Computed values

| formula | space group | case | method | remark | result |
|---|---|---|---|---|---|
| K₂ThI₆ | No. 162 | - | r²SCAN+rVV10 | - | density of states effective mass for electrons 19 m_0; effective density of states in the conduction band at 300 K 2.1e+21 per cm³; gap to the next-higher conduction band 0.03 eV; hole effective mass 1.9 m_0; mh* (DOS) 2.9 m_0; valence band effective density of states Nv at 300 K 1.2e+20 per cm³ |
| Sr₂TiO(PO₄)₂ | No. 9 | 600 K | r2SCAN | - | single-grain lattice thermal conductivity κl (a axis, 100 nm grain) 1.7 W/m·K; intragrain lattice thermal conductivity along b for a grain size of 100 nm 1.2 W/m·K; κL ∥ c (within one 100 nm grain) 1.5 W/m·K |
| Cs₂PtP₂ | No. 15 | substitutional selenium on the phosphorus site (Se_P), 1-in-12 replacement | PBEsol | - | unit cell dimension a 6.825 Å; unit cell dimension b 14.76 Å; cell length c 6.151 Å; average distance from the dopant site to its 3 nearest neighbors 2.736 Å; relative variation of the volume per atom 0.588 % |
| calcium zirconium oxide (CaZrO₃) | No. 167 | constrained to the SrZrO₃ lattice | HSE06 | - | calculated smallest direct gap 5.289 eV |
| Mg₁₄ZnNiO₁₆ | No. 123 | 600 K | r²SCAN+U | - | a-axis lattice thermal conductivity 13 W/m·K; κ_lat (b axis) 13 W/m·K; c-axis lattice thermal conductivity 13 W/m·K |
| melt-quenched amorphous O-La-Si (18.2 at.% La and 18.2 at.% Si, balance O) | - | substitutional tantalum on the lanthanum site (Ta_La), mean of the individual site values | HSE06 | this method failed its lab check; a learned potential made the glass | transition level ε(+/2+) measured from the VBM 3.97 eV; transition level ε(+/2+) measured down from the CBM 1.87 eV; transition level ε(0/+) measured from the VBM 4.62 eV; transition level ε(0/+) measured down from the CBM 1.21 eV; transition level ε(−/0) measured from the VBM 4.84 eV; transition level ε(−/0) measured down from the CBM 1.00 eV |
| hexagonal tungsten mononitride | No. 187 | substitutional nickel on the tungsten site (Ni_W), 1-in-18 replacement | r2SCAN | - | mean density of states in a window of roughly ±0.4 eV centred on EF 0.427 states/eV per atom |
| CaGd₂O₄ | No. 62 | 300 K | r2SCAN | - | median vg (heat carriers, lowest-κ direction) 1.9 km s⁻¹; median τph (heat carriers, lowest-κ direction) 9.5 ps |
| LaY₂Sc₂ | No. 127 | - | r2SCAN | - | E_hull 108 meV per atom; cohesive energy 3.94 eV per atom; density 4.28 g/cc |
| Mg₂Cd₃S₃Se₂ | No. 160 | (0001) biaxial strain, ε = +1.5% | PBEsol | - | lowest zone-center optical phonon frequency (negative if imaginary) 27.72 1/cm |
| Hg₆SeSTe₄ | No. 5 | - | r2SCAN | - | calculated smallest direct gap 1.030 eV |
| ScZr3Sn2 | P-4m2 | - | vdW-DF-C09 | - | mean density of states in a window of roughly ±0.2 eV centred on EF 0.904 states/eV per atom |